| compound | symmetry | method | result |
|---|---|---|---|
| Bi<sub>4</sub>Te | P-3m1, trigonal | HSE06 with spin-orbit coupling | SOC-included electronic gap at the HSE06 level 0.00 eV |
| InBiTe<sub>3</sub> | P2<sub>1</sub>/m, monoclinic | HSE06 with spin-orbit coupling | SOC-included electronic gap at the HSE06 level 0.23 eV; signed inversion gap at the HSE06 level (positive if normal, negative if inverted) 0.70 eV |
| HgO | F-43m | HSE06 with spin-orbit coupling | SOC-included electronic gap at the HSE06 level 0.16 eV; signed inversion gap at the HSE06 level (positive if normal, negative if inverted) -1.14 eV; HSE06 topological band gap 0.16 eV |